DFT results

cubic Mn₁₂Os₁₇ [I-43m] was studied in DFT (r2SCAN), where its formation energy equals 0.10 eV per atom.